First-principles data

formula; space group; method; result
F12RbTl4; Im-3m, no. 229; DFT (r2SCAN); volume of the conventional unit cell (34 atoms) 681.4 Å³
B3N4Sc; Imm2, no. 44; PBE+D3(BJ); cell volume V (32 atoms) 298.0 Å³
AsGa2P; Cm, no. 8; PET-OMAD-S (machine-learned potential); "cell volume 341.7 Å³; number of formula units Z 4; volume per atom 21.35 Å³"
AuI3Rb; C2/m, no. 12; r²SCAN+rVV10; "unit cell volume 794.6 Å³; number of formula units Z 4"
AlCu; Pm-3m, no. 221; PET-MAD-S 1.6 (machine-learned potential); "volume of the conventional unit cell 25.88 Å³; number of atoms in the cell 2; volume per atom 12.94 Å³"
AgIn2Se3I; Cm; r²SCAN+rVV10; "unit cell volume 426.3 Å³; number of formula units Z 2"
AsGa3InSb3; Amm2, no. 38; DFT (PBE); "cell volume 481.2 Å³; number of atoms in the cell 16; volume per atom 30.08 Å³"
Ag4Pt5; I4/mmm, no. 139; PET-OMat-S (machine-learned potential); unit cell volume (18 atoms) 294.2 Å³